ZnRh<sub>2</sub>Si (Fm-3m, No. 225) | r2SCAN+rVV10 | interfacial adhesion work W<sub>adh</sub> with Cu(111) at the r²SCAN+rVV10 level 3.05 J/m^2 | wetting ratio W<sub>ad</sub>/2γ with Cu(111) (r²SCAN+rVV10) 0.819